DFT results

Within MACE-MPA-0 (machine-learned potential), ZrTiV4Si12 (P2) is found to have a unit cell volume (18 atoms) of 242.5 Å³.

monoclinic PtRhGe2 (P2_1/m) was studied in r²SCAN, where its conventional cell volume (8 atoms) equals 125.9 Å³.

Within PBEsol, MoWGe4 (F222) is found to have a conventional cell volume of 358.6 Å³ and a number of formula units Z of 4.

Within LDA, AgInSn2 (P4/mmm) is found to have a unit cell volume (Z = 1) of 92.22 Å³.

Pd4Ag (R-3m) was studied in PET-OMat-S (machine-learned potential), where its unit-cell volume (hexagonal axes) equals 236.1 Å³ and its number of atoms in the cell equals 15.

rhombohedral KHI2 (R-3m) was studied in r²SCAN, where its volume of the conventional unit cell (hexagonal axes, 12 atoms) equals 552.3 Å³.

monoclinic Sn4AgAu (P2/m) was studied in optPBE-vdW, where its unit cell volume (6 atoms) equals 160.5 Å³ and its volume per atom equals 26.75 Å³.

orthorhombic ZrK2O3 (Pnma) was studied in r²SCAN, where its cell volume V (Z = 4) equals 427.0 Å³.